Calculated properties

Calculations on YAuAgIn (space group F4̄3m) with revTPSS yield a cell volume V (Z = 4) of 326.6 Å³. Calculations on copper(III) oxide (Cu₂O₃) (space group Fdd2) with SevenNet-l3i5 (machine-learned potential) yield a cell volume V of 417.3 Å³ and a number of atoms in the cell of 40.